Calculated properties

Cu$_2$ZnGeSe$_4$(103) [I$\bar{4}$2m] grown on K$_3$P(10$\bar{1}$0) [P6$_3$/mmc] / r²SCAN+rVV10 / work of separation: 1.19 J/m² / shortest distance across: 2.22 Å / interface dipole: 2.54 eV
AlN(10$\bar{1}$0) [P6$_3$mc] grown on CaTe(100) [Fm$\bar{3}$m] / r²SCAN+rVV10 / work of separation: 0.746 J/m² / shortest distance across: 2.47 Å / interface dipole: 0.468 eV
P42/mnm RuO2(110) on Pm-3m NdHg(110), fit 2 / r²SCAN+rVV10 / work of separation: 3.59 J/m² / shortest distance across: 2.22 Å / contact potential: 2.04 eV
CuS$_2$(100) [Pa$\bar{3}$] grown on Mo$_2$N(001) [I4$_1$/amd] / r²SCAN+rVV10 / work of separation: 2.60 J/m² / shortest distance across: 2.41 Å / contact potential: 1.68 eV
PdGa(110) [P2$_1$3] grown on Ga$_2$AsP(100) [P$\bar{4}$m2] [zincblende (110)] / r²SCAN+rVV10 (remark: this method failed a lab check: work of separation) / work of separation: 1.47 J/m²
In(101) on ReB2(11−20) (rhenium diboride structure) / r²SCAN+rVV10 / work of separation: 2.57 J/m² / work of adhesion (at most twice the metal's surface energy): 1.03 J/m² / contact angle: 0 degrees / spacing: 2.05 Å
FeAl$_6$(001) [Cmcm] grown on ZrPtGe(100) [Pnma] / r²SCAN+rVV10 / work of separation: 3.70 J/m² / shortest distance across: 2.46 Å / contact potential: 0.72 eV
LiB$_3$O$_5$(100) [Pna2$_1$] grown on LaAlO$_3$(11$\bar{2}$0) [R$\bar{3}$c] / r²SCAN+rVV10 / work of separation: 1.52 J/m² / shortest distance across: 1.45 Å / interface dipole: 0.15 eV
LaZn$_5$(0001) [P6/mmm] grown on Ta$_2$GaC(0001) [P6$_3$/mmc] / r²SCAN+rVV10 / work of separation: 4.36 J/m² / shortest distance across: 2.73 Å / contact potential: -0.31 eV
La$_2$O$_3$(0001) [P$\bar{3}$m1] grown on Au$_2$O$_3$(010) [Fdd2] / r²SCAN+rVV10 / work of separation: 2.29 J/m² / shortest distance across: 1.96 Å / interface dipole: -1.65 eV
Co$_2$MnGa(110) [Fm$\bar{3}$m] grown on Ge(110) [Fd$\bar{3}$m] / r²SCAN+rVV10 (remark: this method failed a lab check: work of separation) / work of separation: 2.88 J/m²
C2/m TaAs2(20-1) on P21/m Ta2Se3(10-1) / r²SCAN+rVV10 / work of separation: 0.607 J/m² / shortest distance across: 2.81 Å / contact potential: 0.651 eV
I-42d CuAlSe2(110) on P4/nmm CaHCl(001) / r²SCAN+rVV10 / work of separation: 0.24 J/m² / shortest distance across: 2.40 Å / interface dipole: 0.37 eV
InP(110) [F$\bar{4}$3m] grown on Lu$_2$O$_3$(110) [Ia$\bar{3}$] / r²SCAN+rVV10 / work of separation: 0.74 J/m² / shortest distance across: 2.20 Å / interface dipole: 1.48 eV
NdGa$_2$(10$\bar{1}$1) [P6/mmm] grown on Ru(10$\bar{1}$0) [P6$_3$/mmc] / r²SCAN+rVV10 / work of separation: 3.60 J/m² / shortest distance across: 2.52 Å / contact potential: -0.981 eV
Y$_6$WO$_{12}$(01$\bar{1}$2) [R$\bar{3}$] grown on AgInO$_2$(01$\bar{1}$2) [R$\bar{3}$m] / r²SCAN+rVV10 / work of separation: 1.19 J/m² / shortest distance across: 2.20 Å / interface dipole: 0.000461 eV
BeS(111)B [F$\bar{4}$3m] grown on MoSe$_2$(0001) [P6$_3$/mmc] / r²SCAN+rVV10 / work of separation: 0.549 J/m² / shortest distance across: 2.26 Å / interface dipole: 1.10 eV
CoSi$_2$(111) [Fm$\bar{3}$m] grown on Ta$_2$C(01$\bar{1}$1) [P$\bar{3}$m1] / r²SCAN+rVV10 / work of separation: 3.33 J/m² / shortest distance across: 2.02 Å / contact potential: 0.62 eV
GeO$_2$(100) [P4$_2$/mnm] grown on LiC(011) [Immm] / r²SCAN+rVV10 / work of separation: 0.27 J/m² / shortest distance across: 2.20 Å / interface dipole: 0.42 eV
V$_2$O$_5$(001) [P2$_1$/m] grown on CrI$_3$(0001) [R$\bar{3}$] / r²SCAN+rVV10 / work of separation: 0.20 J/m² / shortest distance across: 3.22 Å / interface dipole: 1.31 eV
Fm-3m Ag (111) grown on R-3m RbLaS2 (10-14), coincidence cell 2 / r²SCAN+rVV10 (remark: this method failed a lab check: work of separation) / work of separation: 0.684 J/m²
F-43m BP(110) on I4/mmm Ca4Sb2O(001) / r²SCAN+rVV10 / work of separation: 0.882 J/m² / shortest distance across: 2.66 Å / interface dipole: 2.24 eV
InGaO$_3$(0001) [P6$_3$/mmc] grown on CaPtF$_6$(01$\bar{1}$2) [R$\bar{3}$] / r²SCAN+rVV10 / work of separation: 0.667 J/m² / shortest distance across: 2.00 Å / interface dipole: 1.00 eV
GaAs(100) [F$\bar{4}$3m] grown on La$_2$Si$_2$O$_7$(001) [P2$_1$/c], lattice match 2 / r²SCAN+rVV10 / work of separation: 0.760 J/m² / shortest distance across: 1.92 Å / interface dipole: 1.25 eV